r²SCAN run on orthorhombic ZnGeN2 [Pna21] finished: principal component of the electric field gradient at the zinc site = -1.28 ×10²¹ V/m², Zn quadrupolar asymmetry parameter ηQ = 0.95, abs(CQ) for Zn = 3.78 MHz, highest ν_NQR(Zn) = 1.01 MHz, principal component of the electric field gradient at the germanium site = -0.90 ×10²¹ V/m², Ge quadrupolar asymmetry parameter ηQ = 0.85
r²SCAN run on V7Ni [I4/mmm] finished: principal component of the electric field gradient at the nickel site = -0.14 ×10²¹ V/m², Ni quadrupolar asymmetry parameter ηQ = 0.59, abs(CQ) for Ni = 0.534 MHz, highest ν_NQR(Ni) = 0.282 MHz
r²SCAN run on V12Zn3Ga [Pmmm] finished: principal component of the electric field gradient at the gallium site = 1.47 ×10²¹ V/m², Ga quadrupolar asymmetry parameter ηQ = 0.47, abs(CQ) for Ga = 6.09 MHz, highest ν_NQR(Ga) = 3.15 MHz
r²SCAN run on BaYPdS3 [Cmcm] finished: principal component of the electric field gradient at the barium site = -2.00 ×10²¹ V/m², Ba quadrupolar asymmetry parameter ηQ = 0.43, abs(CQ) for Ba = 11.4 MHz, highest ν_NQR(Ba) = 5.88 MHz, principal component of the electric field gradient at the yttrium site = 1.51 ×10²¹ V/m², Y quadrupolar asymmetry parameter ηQ = 0.87
r²SCAN+rVV10 run on PbIn2Br2Cl2 [C2/m] finished: principal component of the electric field gradient at the lead site = 6.94 ×10²¹ V/m², Pb quadrupolar asymmetry parameter ηQ = 0.67, principal component of the electric field gradient at the indium site = -3.47 ×10²¹ V/m², In quadrupolar asymmetry parameter ηQ = 0.97, abs(CQ) for In = 64.8 MHz, highest ν_NQR(In) = 9.93 MHz
r²SCAN run on NbO(PO4) [Pnma] finished: principal component of the electric field gradient at the niobium site = -8.75 ×10²¹ V/m², Nb quadrupolar asymmetry parameter ηQ = 0.13, abs(CQ) for Nb = 67.7 MHz, highest ν_NQR(Nb) = 11.3 MHz, principal component of the electric field gradient at the phosphorus site = 1.05 ×10²¹ V/m², P quadrupolar asymmetry parameter ηQ = 0.76
r²SCAN run on KBaPO4 [Pnma] finished: principal component of the electric field gradient at the potassium site = 1.25 ×10²¹ V/m², K quadrupolar asymmetry parameter ηQ = 0.70, abs(CQ) for K = 1.83 MHz, highest ν_NQR(K) = 0.987 MHz, principal component of the electric field gradient at the barium site = -7.07 ×10²¹ V/m², Ba quadrupolar asymmetry parameter ηQ = 0.73
r²SCAN run on LuCo3B2 [P6/mmm] finished: principal component of the electric field gradient at the lutetium site = 24.3 ×10²¹ V/m², Lu quadrupolar asymmetry parameter ηQ = 0.01, abs(CQ) for Lu = 2047 MHz, highest ν_NQR(Lu) = 439 MHz, principal component of the electric field gradient at the cobalt site = 4.81 ×10²¹ V/m², Co quadrupolar asymmetry parameter ηQ = 0.50
r²SCAN run on Hf3Ti3CoTe2 [P-62m] finished: principal component of the electric field gradient at the tellurium site = -6.18 ×10²¹ V/m², Te quadrupolar asymmetry parameter ηQ = 0.00
r²SCAN run on Y4Ir2Zn [R-3m] finished: principal component of the electric field gradient at the zinc site = -0.28 ×10²¹ V/m², Zn quadrupolar asymmetry parameter ηQ = 0.00, abs(CQ) for Zn = 0.823 MHz, highest ν_NQR(Zn) = 0.247 MHz
r²SCAN run on V3NiRu4 [I4/mmm] finished: principal component of the electric field gradient at the nickel site = -1.71 ×10²¹ V/m², Ni quadrupolar asymmetry parameter ηQ = 0.00, abs(CQ) for Ni = 6.69 MHz, highest ν_NQR(Ni) = 3.35 MHz, principal component of the electric field gradient at the ruthenium site = 2.84 ×10²¹ V/m², Ru quadrupolar asymmetry parameter ηQ = 0.41
r²SCAN run on CoNiGa2 [P4/mmm] finished: principal component of the electric field gradient at the cobalt site = 0.99 ×10²¹ V/m², Co quadrupolar asymmetry parameter ηQ = 0.00, abs(CQ) for Co = 10.0 MHz, highest ν_NQR(Co) = 2.15 MHz, principal component of the electric field gradient at the nickel site = -0.40 ×10²¹ V/m², Ni quadrupolar asymmetry parameter ηQ = 0.00
r²SCAN+U run on NiC2O4 [P21/c] finished: principal component of the electric field gradient at the nickel site = -7.41 ×10²¹ V/m², Ni quadrupolar asymmetry parameter ηQ = 0.62, abs(CQ) for Ni = 29.0 MHz, highest ν_NQR(Ni) = 15.4 MHz, principal component of the electric field gradient at the carbon site = 3.92 ×10²¹ V/m², C quadrupolar asymmetry parameter ηQ = 0.36
r²SCAN run on BaSnF4 [Amm2] finished: principal component of the electric field gradient at the barium site = 2.66 ×10²¹ V/m², Ba quadrupolar asymmetry parameter ηQ = 0.88, abs(CQ) for Ba = 15.2 MHz, highest ν_NQR(Ba) = 8.51 MHz, principal component of the electric field gradient at the tin site = -9.38 ×10²¹ V/m², Sn quadrupolar asymmetry parameter ηQ = 0.12
r²SCAN run on RbNaNiAs2 [Cmcm] finished: principal component of the electric field gradient at the rubidium site = -2.81 ×10²¹ V/m², Rb quadrupolar asymmetry parameter ηQ = 0.25, abs(CQ) for Rb = 9.08 MHz, highest ν_NQR(Rb) = 4.58 MHz, principal component of the electric field gradient at the sodium site = 0.56 ×10²¹ V/m², Na quadrupolar asymmetry parameter ηQ = 0.72
r²SCAN run on ThOs2Si2 [I4/mmm] finished: principal component of the electric field gradient at the thorium site = -36.9 ×10²¹ V/m², Th quadrupolar asymmetry parameter ηQ = 0.00, abs(CQ) for Th = 2778 MHz, highest ν_NQR(Th) = 833 MHz, principal component of the electric field gradient at the silicon site = 1.88 ×10²¹ V/m², Si quadrupolar asymmetry parameter ηQ = 0.00
r²SCAN run on LaRh5Ge2 [Immm] finished: principal component of the electric field gradient at the lanthanum site = -1.70 ×10²¹ V/m², La quadrupolar asymmetry parameter ηQ = 0.83, abs(CQ) for La = 8.49 MHz, highest ν_NQR(La) = 1.68 MHz, principal component of the electric field gradient at the germanium site = 7.29 ×10²¹ V/m², Ge quadrupolar asymmetry parameter ηQ = 0.42
r²SCAN run on MnFeB [Pnma] finished: principal component of the electric field gradient at the manganese site = -0.75 ×10²¹ V/m², Mn quadrupolar asymmetry parameter ηQ = 0.70, abs(CQ) for Mn = 5.99 MHz, highest ν_NQR(Mn) = 1.67 MHz, principal component of the electric field gradient at the iron site = 2.70 ×10²¹ V/m², Fe quadrupolar asymmetry parameter ηQ = 0.37
r²SCAN run on YCoSi3 [Cmmm] finished: principal component of the electric field gradient at the yttrium site = 3.27 ×10²¹ V/m², Y quadrupolar asymmetry parameter ηQ = 0.35, principal component of the electric field gradient at the cobalt site = -4.11 ×10²¹ V/m², Co quadrupolar asymmetry parameter ηQ = 0.19, abs(CQ) for Co = 41.8 MHz, highest ν_NQR(Co) = 8.92 MHz
r²SCAN run on Ca3Y3MnS8 [R-3m] finished: principal component of the electric field gradient at the calcium site = -0.74 ×10²¹ V/m², Ca quadrupolar asymmetry parameter ηQ = 0.94, abs(CQ) for Ca = 0.727 MHz, highest ν_NQR(Ca) = 0.141 MHz, principal component of the electric field gradient at the yttrium site = 2.65 ×10²¹ V/m², Y quadrupolar asymmetry parameter ηQ = 0.70
r²SCAN run on LaAgAu [Pmma] finished: principal component of the electric field gradient at the lanthanum site = 4.27 ×10²¹ V/m², La quadrupolar asymmetry parameter ηQ = 0.42, abs(CQ) for La = 21.3 MHz, highest ν_NQR(La) = 4.48 MHz, principal component of the electric field gradient at the silver site = 11.7 ×10²¹ V/m², Ag quadrupolar asymmetry parameter ηQ = 0.35
r²SCAN+rVV10 run on SrGdCuTe2Se [Cmcm] finished: principal component of the electric field gradient at the strontium site = -1.51 ×10²¹ V/m², Sr quadrupolar asymmetry parameter ηQ = 0.70, abs(CQ) for Sr = 11.1 MHz, highest ν_NQR(Sr) = 1.78 MHz, principal component of the electric field gradient at the gadolinium site = -2.60 ×10²¹ V/m², Gd quadrupolar asymmetry parameter ηQ = 0.38
r²SCAN run on ZnIn2GaSn2 [Ibam] finished: principal component of the electric field gradient at the zinc site = 0.87 ×10²¹ V/m², Zn quadrupolar asymmetry parameter ηQ = 0.52, abs(CQ) for Zn = 2.56 MHz, highest ν_NQR(Zn) = 0.732 MHz, principal component of the electric field gradient at the indium site = 2.89 ×10²¹ V/m², In quadrupolar asymmetry parameter ηQ = 0.86
r²SCAN+rVV10 run on Tl2ReCl5F [I4mm] finished: principal component of the electric field gradient at the thallium site = 3.97 ×10²¹ V/m², Tl quadrupolar asymmetry parameter ηQ = 0.07, principal component of the electric field gradient at the rhenium site = -11.0 ×10²¹ V/m², Re quadrupolar asymmetry parameter ηQ = 0.01, abs(CQ) for Re = 516 MHz, highest ν_NQR(Re) = 155 MHz